Computed values

triclinic H3O3Tm (space group P1, No. 1) by optB86b-vdW -> unit cell volume 130.1 Å³, number of atoms in the cell 14
monoclinic Nb2O8TaTi (space group Pm, No. 6) by PBEsol -> unit cell volume (Z = 1) 136.5 Å³
tetragonal Ni2SnU2 (space group P4/mbm, No. 127) by MACE-MPA-0 (machine-learned potential) -> unit cell volume (10 atoms) 188.1 Å³
orthorhombic I O2Ti by r2SCAN+U -> unit cell volume 223.0 Å³, number of formula units Z 8
rhombohedral InRhSrZn (space group R3m, No. 160) by PBEsol -> unit cell volume (hexagonal axes) 283.5 Å³, number of atoms in the cell 12
monoclinic AsCoS (space group P2/m, No. 10) by PBEsol -> unit cell volume 87.34 Å³, number of atoms in the cell 6
Pt15Sc16VO56 (space group R-3m) by r2SCAN -> unit cell volume (hexagonal axes, Z = 3) 2867 Å³
tetragonal PtSrZn (space group P4/nmm, No. 129) by PBEsol -> unit cell volume (Z = 2) 133.0 Å³
trigonal ordered VS0.8Se1.2 (space group P3m1, No. 156) by r2SCAN+D3(BJ) -> unit cell volume (15 atoms) 277.4 Å³, volume per atom 18.49 Å³
tetragonal BeF4Mn2Te (space group P-4, No. 81) by r2SCAN+U -> unit cell volume (Z = 1) 168.2 Å³, volume per atom 21.03 Å³
monoclinic Bi2Sb2Se3Te3 (space group P2/m, No. 10) by rVV10 -> unit cell volume (10 atoms) 321.2 Å³
monoclinic KLuO8W2 by revPBE+D3 -> unit cell volume (Z = 4) 628.3 Å³